Simulation summary

compound  space group  system  theory  remark  result
Pd8Au2Se  Imm2  -  DFT (r2SCAN)  -  volume-specific absorption cross-section σ_abs/V of a small sphere in H₂O (400–700 nm) 18 μm²/μm³; volume-specific absorption cross-section σ_abs/V of a small sphere in H₂O (700–1350 nm) 4.2 μm²/μm³
CoZr3S6  R-3  -  DFT (r2SCAN)  -  saturation magnetic polarisation Js 0.10 T; electron spin polarisation at εF -14 %
BaAg4As2  P42/mnm  (001) surface, 4.3 Å film  DFT (r2SCAN)  -  surface energy γ 0.57 J m⁻²
RbTl2MoCl8  P2/m  -  r2SCAN+U+rVV10  -  calculated Eg (direct) 0.37 eV; calculated band-gap energy (incl. SOC) 0.29 eV
Sr2PdZn  R3m  (11-20) slab, 6.6 Å thick layer  DFT (r2SCAN)  -  electronic DOS in a window of about ±0.2 eV centered on the Fermi energy 0.598 states/eV per atom
tetragonal AgYTe2(100)/orthorhombic RbO(011) junction  -  -  r2SCAN+rVV10  -  ideal work of separation (W_sep) 0.28 J m⁻²; shortest interfacial contact distance 3.68 Å; interface dipole barrier 2.73 eV
LaFe2Ge2  I4/mmm  -  DFT (r2SCAN)  -  m(Fe) 2.86 Bohr magnetons; m(Ge) -0.06 Bohr magnetons
SnIrTe  P21/c  -  r2SCAN+rVV10  -  bulk modulus K 120 GPa
CsSmSnS3  P21/m  -  hybrid DFT (HSE06)  4f levels left out  calculated energy gap 1.76 eV
KNb(BO3)2  R-3  -  DFT (r2SCAN)  -  volume per atom 12.5 Å^3/atom
Ca2Pd2Si  Fdd2  -  DFT (r2SCAN)  -  ρλ figure of merit along the worst transport axis 101 ×10⁻¹⁶ Ω m²
Pb3OSeS  P21/m  -  r2SCAN+rVV10  -  E_above_hull 16 meV per atom; cohesive energy per atom 3.84 eV atom⁻¹; calculated density 8.36 g/cm^3; formation enthalpy with spin-orbit coupling -0.744 eV atom⁻¹